## BaSnBiTaO6 (Cm)
hybrid DFT (HSE06) results
volume of the conventional unit cell: 326.4 Å³
number of formula units Z: 2

## Ba$_{2}$Cd$_{2}$Cu$_{2}$S$_{5}$ (C2/m, No. 12)
r2SCAN+D4 results
volume of the conventional unit cell: 501.5 Å³
number of atoms in the cell: 22

## CdPd$_{2}$Pt (P4/mmm, No. 123)
PET-OMAD-S (machine-learned potential) results
unit cell volume (4 atoms): 62.10 Å³
volume per atom: 15.53 Å³

## Pb$_{5}$STe$_{4}$ (I4/mmm, No. 139)
PET-OMAD-S (machine-learned potential) results
unit-cell volume: 639.3 Å³
number of formula units Z: 2
volume per atom: 31.97 Å³

## CoF$_{6}$Zn$_{2}$ (C2, No. 5)
r2SCAN+U results
unit-cell volume: 461.9 Å³
number of formula units Z: 4
volume per atom: 12.83 Å³

## ScZr4TiGe4 (P4/m)
PET-OMat-S (machine-learned potential) results
volume of the conventional unit cell: 191.5 Å³
number of formula units Z: 1
volume per atom: 19.15 Å³

## B$_{4}$MnTi$_{3}$ (Pmmm, No. 47)
DFT (r2SCAN) results
cell volume V (Z = 1): 77.84 Å³

## ordered NaBr$_{0.5}$Cl$_{0.5}$ (Cmmm, No. 65)
MS1 results
unit-cell volume: 532.5 Å³
number of atoms in the cell: 16
volume per atom: 33.28 Å³